Computed values

HSE06 gives Gd3GaCl3 [Pm-3m] a theoretical band gap of 0.00 eV. HSE06 predicts that SrCuYS3 [Cmcm] (at the lattice parameters of SrCuBiS3) has a theoretical band gap of 2.36 eV. HSE06 predicts that TaNbPt2Ga2 [Pm] has a theoretical band gap of 1.26 eV. BEEF-vdW gives SrCO3 [R3m] (+2% axial strain in the [1-100] direction) a theoretical band gap of 4.57 eV. r2SCAN gives Hf6PtAu [Pm-3] a theoretical band gap of 0.00 eV. HSE06 gives Na2LiNp3S6 [C2/m] a theoretical band gap of 1.53 eV. PBEsol predicts that GaAlAsSb [R3m] (sheared by +3% between the [11-20] and [0001] axes) has a theoretical band gap of 0.00 eV. HSE06 predicts that KCr3O8 [C2/m] has a theoretical band gap of 3.13 eV. HSE06 predicts that MgRu2Zn [P4mm] has a theoretical band gap of 0.00 eV. r2SCAN gives Ta3Ga2N [P4132] a theoretical band gap of 0.00 eV. HSE06 predicts that Zn2AsI [Pna21] has a theoretical band gap of 2.32 eV. HSE06 predicts that IrAsSe [P213] has a theoretical band gap of 2.12 eV.